RPA, on RPBE's structures run on TiMo2B2 in P4/mbm, (100) facet, sites: 2 finished: E_ads^RPA(CO) = -2.21 eV